DFT results

formula, symmetry, method, remark, result
Ga3AlP2As2, Cm, PBE, -, conventional cell volume (16 atoms) 355.4 Å³; volume per atom 22.21 Å³
Pt2CuAl, P4/mmm, LAK, -, conventional cell volume 56.75 Å³; number of atoms in the cell 4; volume per atom 14.19 Å³
Cs₄GaAlSb₂Te₂, C2, r2SCAN, -, conventional cell volume 886.2 Å³; number of formula units Z 2
BaCuF₄, Cmc2₁, r2SCAN, -, conventional cell volume 344.9 Å³; number of atoms in the cell 24
LiCaBr₃, Pm3̄m, r2SCAN, -, conventional cell volume 179.4 Å³; number of atoms in the cell 5
NaAuB₂Te₄, I422, PBE, -, conventional cell volume 388.0 Å³; number of atoms in the cell 16
Ba₄Sb₂O, I4mm, r2SCAN, -, conventional cell volume (Z = 2) 514.0 Å³; volume per atom 36.71 Å³
Sn3PbS4, Pm-3m, PBEsol, -, conventional cell volume (Z = 1) 193.4 Å³
triclinic TlSbS₂, -, PBEsol, -, conventional cell volume (16 atoms) 411.3 Å³; volume per atom 25.71 Å³
K₈SbP₅, Amm2, PET-MAD-S 1.6 (machine-learned potential), -, conventional cell volume 879.9 Å³; number of formula units Z 2; volume per atom 31.43 Å³
MoSi5Ge6, P3m1, r2SCAN, -, conventional cell volume (12 atoms) 258.2 Å³; volume per atom 21.52 Å³
Sr2AgPI2, P-3m1, r²SCAN+rVV10, -, conventional cell volume 394.7 Å³; number of atoms in the cell 12; volume per atom 32.89 Å³
ordered Sn₀.₅Ge₀.₅Se, Pm, PET-OMat-S (machine-learned potential), -, conventional cell volume 106.3 Å³; number of atoms in the cell 4; volume per atom 26.58 Å³
Ba₂TiFeO₆, Fm3̄m, PBEsol, doubtful, conventional cell volume 474.1 Å³; number of atoms in the cell 40
Mo₂P₃, Amm2, PBEsol, -, conventional cell volume (10 atoms) 152.3 Å³; volume per atom 15.23 Å³
Ag2Al, Cmmm, SCAN+rVV10, doubtful: it relaxed to a cell whose proportions differ from the given one's by over 8%, conventional cell volume 192.1 Å³; number of atoms in the cell 12
PrRu2Si2, I4/mmm, r2SCAN, -, conventional cell volume 174.9 Å³; number of formula units Z 2
YAgZnP₂, P3m1, PBEsol, -, conventional cell volume (5 atoms) 93.32 Å³
Sc₃In₅BAl₃N₁₂, P31m, PET-OMat-S (machine-learned potential), -, conventional cell volume 317.5 Å³; number of formula units Z 1; volume per atom 13.23 Å³
PtPdGe2, Pmn21, PBEsol, -, conventional cell volume (Z = 2) 128.1 Å³
1T-Li₂NiO₂, -, HSE06, -, conventional cell volume 41.35 Å³; number of formula units Z 1
Ca3As2P, P-62m, MACE-MPA-0 (machine-learned potential), -, conventional cell volume 307.8 Å³; number of atoms in the cell 12
SrTiO₃, P4mm, SevenNet-l3i5+D3(BJ) (machine-learned potential), -, conventional cell volume (5 atoms) 60.17 Å³
MgHf₂O₅, Imm2, HSE06, -, conventional cell volume 186.6 Å³; number of formula units Z 2
SrIBr, P4/nmm, LAK, -, conventional cell volume (6 atoms) 236.2 Å³
MoGeNi, I4mm, optB86b-vdW, -, conventional cell volume (6 atoms) 80.83 Å³
Ca₄Mg₃CoS₈, Fmm2, PET-OMat-S (machine-learned potential), -, conventional cell volume 1341 Å³; number of atoms in the cell 64; volume per atom 20.95 Å³
Sr₂CaAu, Pnma, r²SCAN+D3(BJ), -, conventional cell volume 599.1 Å³; number of atoms in the cell 16
SnGe2SeTe2, Imm2, PBE, -, conventional cell volume 340.5 Å³; number of atoms in the cell 12; volume per atom 28.37 Å³
Ge₆SiC₅, Cm, PET-OMAD-S (machine-learned potential), -, conventional cell volume 320.7 Å³; number of atoms in the cell 24
Ti3CAs, Cmcm, r2SCAN, -, conventional cell volume (20 atoms) 273.6 Å³
SnPtO₄, P2/m, SevenNet-l3i5 (machine-learned potential), doubtful, conventional cell volume 72.17 Å³; number of atoms in the cell 6; volume per atom 12.03 Å³